DFT results

## tetragonal RhRuCa2Ge2 (space group No. 115)
DFT (r2SCAN) results
mean imaginary part of the interband dielectric function from 800 to 2500 nm: 16

## rhombohedral Mo4W8V (space group No. 166)
DFT (r2SCAN) results
mean imaginary part of the interband dielectric function from 800 to 2500 nm: 29

## Ca4Ga2Ge5 (space group P2/m)
DFT (r2SCAN) results
mean imaginary part of the interband dielectric function from 800 to 2500 nm: 23

## Ca2Au12Zn5 (space group R-3m)
DFT (r2SCAN) results
mean imaginary part of the interband dielectric function from 800 to 2500 nm: 52

## monoclinic Ir2La2Si2C (space group No. 12)
DFT (r2SCAN) results
mean imaginary part of the interband dielectric function from 800 to 2500 nm: 20

## orthorhombic InZnZr (space group No. 65)
DFT (r2SCAN) results
mean imaginary part of the interband dielectric function from 800 to 2500 nm: 33

## tetragonal Ag3Pd2 (space group No. 123)
DFT (r2SCAN) results
mean imaginary part of the interband dielectric function from 800 to 2500 nm: 24

## tetragonal Ir2ThSi2 (space group No. 129)
DFT (r2SCAN) results
mean imaginary part of the interband dielectric function from 800 to 2500 nm: 22

## monoclinic Bi3AuPd6 (space group No. 12)
DFT (r2SCAN) results
mean imaginary part of the interband dielectric function from 800 to 2500 nm: 41

## tetragonal Rh6WMg (space group No. 123)
DFT (r2SCAN) results
mean imaginary part of the interband dielectric function from 800 to 2500 nm: 57

## orthorhombic Ru3MoV4 (space group No. 47)
DFT (r2SCAN) results
mean imaginary part of the interband dielectric function from 800 to 2500 nm: 47

## hexagonal MoSc2B6 (space group No. 191)
DFT (r2SCAN) results
mean imaginary part of the interband dielectric function from 800 to 2500 nm: 33

## hexagonal Zn4PtIrGe2 (space group No. 187)
DFT (r2SCAN) results
mean imaginary part of the interband dielectric function from 800 to 2500 nm: 23

## tetragonal Zn5Y4Ca (space group No. 123)
DFT (r2SCAN) results
mean imaginary part of the interband dielectric function from 800 to 2500 nm: 20

## orthorhombic MoV2Zr (space group No. 71)
DFT (r2SCAN) results
mean imaginary part of the interband dielectric function from 800 to 2500 nm: 43

## tetragonal CoLaGeSi2 (space group No. 107)
DFT (r2SCAN) results
mean imaginary part of the interband dielectric function from 800 to 2500 nm: 32